r²SCAN predicts that GaGd3O6 (Cmc21, No. 36) has a formation energy per atom of -3.35 eV per atom. r²SCAN gives Ti8Co2CuC8 (P4/nmm) a shear modulus G of 158 GPa and an E-modulus of 389 GPa.